DFT results

Within PBEsol, CoNiAgAl3 (I4/mmm, no. 139) (I4/mmm-ordered, unlike-pair fraction 80%) is found to have a density of states within about 0.4 eV of the Fermi energy of 0.487 states/eV per atom and a relative energy vs. the I4/mmm ordering with 100% heteroatomic pairs of -4.935 meV/atom. Within r2SCAN, BaBi2O5 (Cmcm, no. 63) is found to have a B_0 of 99 GPa. Sc6SnGe2Se3 (C2/m, no. 12) was studied in r2SCAN, where its E_form equals -1.35 eV per atom. Ba2Ca2SbAsO (I4mm, no. 107) was studied in r²SCAN+SOC, where its VB spin splitting equals 0.00 meV and its spin-orbit-induced spin splitting in the conduction band equals 0.00 meV. Within r²SCAN+rVV10, 49.3La2O3·50.7ZrO2 glass (remark: a learned potential made the glass; this method failed its lab check; its conductivities tend to be low) is found to have a k_AF (T = 600 K) of 0.864 W/(m·K). Sodium hopping between interstitial positions in 3C-silicon carbide (singly positive) was studied in HSE06 (remark: this method missed its lab check), where its 3D migration barrier equals 1.97 eV. Tl3Dy2AcTe6 (C2/m, no. 12) was studied in r²SCAN+rVV10, where its valence-band hole effective mass at an angle of 6° to the reciprocal axis c* equals 0.19 m_0, its m_h* (∥ b) equals 0.28 m_0 and its m* of holes at 6° from the a-axis equals 0.29 m_0. VNi5Zn4 (P4/mmm, no. 123) was studied in r2SCAN, where its density of states at the Fermi level equals 0.49 per eV per atom.